DFT results

Yb5Ru19P12 (space group P-62m, #189); DFT (r2SCAN); mean Bader basin volume (Yb): 14.1 Å³; mean Bader basin volume (Ru): 15.4 Å³; mean Bader basin volume (P): 13.8 Å³
TiMoCr4 (space group F-43m); DFT (r2SCAN); mean Bader basin volume (Ti): 9.8 Å³; mean Bader basin volume (Mo): 17.3 Å³; mean Bader basin volume (Cr): 12.8 Å³
Sr2Ir4AlSi3 (space group P-4m2); DFT (r2SCAN); mean Bader basin volume (Sr): 16.2 Å³; mean Bader basin volume (Ir): 25.5 Å³; mean Bader basin volume (Al): 6.3 Å³; mean Bader basin volume (Si): 12.4 Å³
K2Cu2ThTe4 (space group C2/m, #12); r2SCAN+rVV10; mean Bader basin volume (K): 22.4 Å³; mean Bader basin volume (Cu): 16.3 Å³; mean Bader basin volume (Th): 23.2 Å³; mean Bader basin volume (Te): 43.4 Å³